First-principles data

Q: What does r2SCAN+rVV10 give for a cubic K(100)/cubic KH(100) junction?
A: The shortest distance across is 3.11 Å and the interface dipole is 1.01 eV.